Calculated properties

Mn13FeSi2O22 in P-3m1
functional: r²SCAN+U
energy above hull: 59 meV/atom
states at Fermi level: 0.19 per eV per atom
unenhanced Sommerfeld coefficient: 16.7 mJ/(mol K²)
density: 4.59 g/cm³